Computed values

Crystal & Space group & Theory & Real relative permittivity (n² − k²) at 633 nm & ε2 at 633 nm \\
\hline
Al6Ti7 & R-3m, #166 & DFT-r2SCAN & -4.4 & 23 \\
Ca3Ga3Ni & C2/m, #12 & DFT-r2SCAN & -7.0 & 15 \\
Ag2Au2Ga & Cmcm, #63 & DFT-r2SCAN & -18 & 11 \\
Ag2Au5La5 & C2/m, #12 & DFT-r2SCAN & -8.7 & 12 \\
P2Ru3Sc3Si & P-62m, #189 & DFT-r2SCAN & 9.1 & 26 \\
O4Pt3Sr & Pm-3n, #223 & DFT-r2SCAN & 2.3 & 12 \\
LaMg9Rh2 & I4_1/amd, #141 & DFT-r2SCAN & -9.3 & 17 \\
AlSc2Y & Immm, #71 & DFT-r2SCAN & -0.51 & 20 \\